Compound, Symmetry, Method, Remark, Result
ordered HgS0.5Se0.5, "P3m1, #156", DFT-LDA, -, unit-cell volume (4 atoms) 105.1 Å³
Ge7SSe3Te3, "Cm, #8", r²SCAN, -, unit-cell volume 703.0 Å³; number of formula units Z 2
SiSeS, Pm, rev-vdW-DF2, doubtful: it relaxed to a cell whose proportions differ from the given one's by over 8%, unit-cell volume 312.6 Å³; number of atoms in the cell 12
lanthanum oxybromide, "P4/nmm, #129", MACE-MPA-0 (machine-learned potential), -, unit-cell volume 128.0 Å³; number of formula units Z 2; volume per atom 21.34 Å³
KTaSe3 (potassium tantalum selenide), "Pm-3m, #221", PET-MAD-S 1.6 (machine-learned potential), -, unit-cell volume 131.1 Å³; number of atoms in the cell 5
Cs3La3TeS5, "Cm, #8", PET-OMAD-S (machine-learned potential), -, unit-cell volume 793.4 Å³; number of formula units Z 2; volume per atom 33.06 Å³
Cr2As (chromium arsenide), "P4/nmm, #129", MACE-MPA-0 (machine-learned potential), -, unit-cell volume (Z = 2) 78.91 Å³
Mn2As3O10, "P2_1/m, #11", PBE+U, -, unit-cell volume (30 atoms) 420.0 Å³